Formula; Space group; System; Functional; Remark; Result
Nb8Ir; I4/mmm, tetragonal; -; r2SCAN; -; "width of the hyperbolic frequency range 0.00 eV; average interband dielectric loss factor ε″ over the 800–2500 nm band 60"
CdZn4O5; I-4m2, tetragonal; -; r2SCAN; signs depend on the cell's orientation; "piezoelectric modulus d15 -22.5 pC/N; piezoelectric modulus d31 -6.9 pC/N"
Sc (0001)/1L-ZrNCl junction; -; -; r2SCAN+rVV10 with HSE06 band edges; "the sheet didn't stay whole; this method failed a lab check: a barrier's change between two contacts, against spectra"; "electron Schottky barrier -0.434 eV; hole Schottky barrier 3.32 eV"
SmZnGa; P63/mmc, hexagonal; -; r2SCAN; -; K_0 77 GPa
TiPtAl; P-62c, hexagonal; -; r2SCAN; -; "nearest-neighbour Pt–Al distance 2.53 Å; nearest-neighbour Ti–Pt distance 2.70 Å"
Ti2NiAl2; R3m; -; SevenNet-0 (machine-learned potential); without LO-TO splitting; highest-frequency Γ mode without LO–TO splitting 307 cm^-1
CaAl11; I41/amd; -; r2SCAN; -; "width of the hyperbolic frequency range 0.00 eV; average interband dielectric loss factor ε″ over the 800–2500 nm band 102"
ZrSn4O10; P-1, triclinic; -; r2SCAN; -; net spin moment 0.00 μB/atom
SrAcNpN4; I4mm, tetragonal; -; HSE06; -; theoretical band gap E_g 1.59 eV
MnPd12Cu3; P4/mmm, tetragonal; -; r2SCAN; -; net spin moment 0.00 μB/atom
1T'-MoTe2 (001) on top of PrN (100); -; -; r2SCAN+rVV10; this method failed a lab check: work of separation; W_sep 0.57 J/m2
Rb2AgAs3Se6; P21/c; Se vacancy, site 4e at 0.25 0.58 0.96, in the growth that favours it most; r2SCAN+rVV10 with HSE06 band edges; further charges may be stable; "formation energy at the VBM for charge state +2 0.24 eV; formation energy at the VBM for charge state +1 0.58 eV; formation energy at the VBM for charge state 0 0.72 eV"
MgZn3S4; P-43m; -; r2SCAN; -; "distance to the convex hull 19 meV atom⁻¹; E_coh 3.38 eV atom⁻¹; ρ 3.56 g/cm^3"
V12GaGe3; Pmmm, orthorhombic; -; r2SCAN; -; "d_NN(V–V) 2.36 Å; nearest-neighbour V–Ge distance 2.64 Å; nearest-neighbour V–Ga distance 2.65 Å"
CaMg3; Fm-3m, cubic; -; r2SCAN; -; "dip position in the reflection spectrum 390 nm; reflectance at the dip minimum 66 %"
In14BiSb; Amm2; -; r2SCAN; -; theoretical E_gap with SO coupling 0.00 eV
Y3IrI3; P21/m; -; r2SCAN+rVV10; -; "yttrium 4d occupation number per atom 2.0; Y 4d-band center vs. E_F (occupied states) -2.97 eV; iridium 5d occupation number per atom 7.9; Ir 5d-band center vs. E_F (occupied states) -2.94 eV; iodine 5p occupation number per atom 5.3; I 5p-band center vs. E_F (occupied states) -4.86 eV"
Ca4ZnIn; C2/c, monoclinic; -; r2SCAN; -; ρλ along the worst axis 86.1 ×10⁻¹⁶ Ω m²
Ta4Te5S3; Cm, monoclinic; -; rVV10; -; formation enthalpy -0.58 eV atom⁻¹
Ag3RhCl8; C222; -; HSE06; -; theoretical band gap E_g 0.00 eV
WNiAl(100) surface; Cmmm, orthorhombic; d_slab = 8.1 Å; PET-OMat-S (machine-learned potential); -; specific surface energy 2.17 J/m2
Ca2YMg2; Cmmm, orthorhombic; -; r2SCAN; -; atomic volume 32.8 A^3/atom
Sc2Zr8O19; P-4m2, tetragonal; -; r2SCAN; signs depend on the cell's orientation; "ionic Pockels tensor component r51^ion -0.58 pm/V; ionic Pockels tensor component r13^ion -0.04 pm/V"
BaNi2In; R-3m; -; r2SCAN; -; "shear modulus μ 21.6 GPa; E 57.9 GPa; Poisson's ratio 0.34; ρ 6.58 g/cm^3; K 56.8 GPa; A^U 1.7"
MAX-phase niobium gallium carbide; -; -; r2SCAN; -; atomic volume 14.4 A^3/atom
Mg2GaSbN4; Pmn21; -; r2SCAN+D3(BJ); doubtful: it includes the strain energy of another functional's geometry; formation enthalpy -0.61 eV atom⁻¹
Ti5Fe2AlC5; P4/mmm, tetragonal; double counting: fixed, bands: pbesol, kelvin: 600; PBEsol+DMFT at 600 K with a fixed double counting; -; magnetic-ion character at the poorer band edge in DMFT, set to 0 if gapless or if a wide band determines the gap 0.00 %
TaVMn2Fe2Ge2; P-4m2, tetragonal; -; r2SCAN; -; "main component V_zz of the EFG tensor at Ta -18.2 ×10²¹ V/m²; quadrupole asymmetry parameter for tantalum 0.00; modulus of the tantalum nuclear quadrupole coupling e²Qq/h 1398 MHz; maximum tantalum nuclear quadrupole resonance (NQR) frequency 300 MHz; main component V_zz of the EFG tensor at V -1.97 ×10²¹ V/m²; quadrupole asymmetry parameter for vanadium 0.00"
Pd3In2S2; R-3m; -; r2SCAN; -; "shear modulus μ 26.1 GPa; E 70.4 GPa; Poisson's ratio 0.35; ρ 7.67 g/cm^3; K 78.0 GPa; A^U 0.86"
YHfIn6; P4/mmm, tetragonal; -; r2SCAN; -; "reflectivity for light of wavelength 450 nm 62 %; reflectivity for light of wavelength 550 nm 66 %; reflectivity for light of wavelength 633 nm 65 %; reflectivity for light of wavelength 650 nm 65 %"
Nb7Se12; C2/m; (001) surface, ending in 3 Se over 3 Nb, 3 Se and Nb; r2SCAN+rVV10; -; outward relaxation of surface Se atoms relative to the slab center 0.00 Å
HfTiS6; Pm; holes; HSE06 with spin–orbit coupling; -; maximum power factor divided by relaxation time at 300 K with a Seebeck coefficient magnitude of at least 100 μV/K 8.5 ×10¹⁰ W/(m K² s)